Simulation summary

r²SCAN predicts that Fe$_{3}$Sn in Pm-3m has a cell volume V of 55.96 Å³, a number of atoms in the cell of 4 and a volume per atom of 13.99 Å³.
GGA-PBEsol gives Co$_{3}$TiW in Cc a cell volume V (Z = 4) of 244.9 Å³.
EAM (force field) predicts that body-centered cubic tantalum has a cell volume V of 36.02 Å³, a number of atoms in the cell of 2 and a volume per atom of 18.01 Å³.
HSE12s gives ordered MgSn$_{0.5}$Ge$_{0.5}$Se$_{3}$ in R3 a cell volume V (hexagonal axes) of 697.1 Å³ and a number of atoms in the cell of 30.
r2SCAN+rVV10 predicts that Hf$_{5}$O$_{32}$Ti$_{11}$ in I-4m2 has a cell volume V of 1164 Å³ and a number of formula units Z of 2.
PET-OMAD-S (machine-learned potential) gives CdZn2STe2 in C222 a cell volume V (12 atoms) of 287.7 Å³.
r²SCAN gives Ni$_{4}$S$_{2}$Sc in P4$_{2}$/mnm a cell volume V of 168.8 Å³ and a number of formula units Z of 2.
r2SCAN+rVV10 predicts that Nb$_{4}$PdRh$_{2}$Se$_{12}$ in C2/m has a cell volume V of 833.7 Å³, a number of formula units Z of 2 and a volume per atom of 21.94 Å³.
r2SCAN+rVV10 gives CuLiNpTe$_{3}$ in Pmma a cell volume V of 334.0 Å³ and a number of formula units Z of 2.
HSE06+D3(BJ) gives C$_{16}$H$_{4}$F$_{6}$P$_{2}$S$_{2}$ in P-1 a cell volume V of 374.1 Å³ and a number of formula units Z of 1.
PET-OMat-S (machine-learned potential) gives MoNaO$_{3}$ in R-3c a cell volume V (hexagonal axes, Z = 6) of 353.1 Å³ and a volume per atom of 11.77 Å³.
GGA-PBE gives ordered HgS$_{0.2}$Te$_{0.8}$ in R3m a cell volume V (hexagonal axes) of 1045 Å³, a number of atoms in the cell of 30 and a volume per atom of 34.84 Å³.